r2SCAN meta-GGA gives ordered Sb₂Se₀.₇₅S₂.₂₅ (P1̄, triclinic) a calculated Kane energy EP of the lowest direct interband transition of 0.00 eV.
r²SCAN+U gives Ni2GeO4 (Fd-3m) a calculated Kane energy EP of the lowest direct interband transition of 0.00 eV, a calculated absorption onset relative to the band gap of 0.94 eV, an optical anisotropy Δn (589 nm) of 0.009 and a n at 589 nm of 2.14.
r²SCAN+U gives delafossite copper(I) ferrite (R3̄m, rhombohedral) a calculated Kane energy EP of the lowest direct interband transition of 0.27 eV, a calculated absorption onset relative to the band gap of 0.15 eV, an optical anisotropy Δn (589 nm) of 0.276 and a n at 589 nm of 2.77.
r2SCAN meta-GGA gives CsGaS₂-mC16 (gap: HSE06, wavelength: 589, thickness: 500) a calculated Kane energy EP of the lowest direct interband transition of 0.00 eV.